Simulation summary

Within PET-OMat-S (machine-learned potential), Sn₃SiO₈ [C2/m] is found to have a lattice thermal conductivity (κxx + κyy + κzz)/3 at 300 K of 14.84 W/(m K) and an isotropic average of the lattice thermal conductivity tensor at 300 K in the absence of isotopic disorder of 15.25 W/(m K).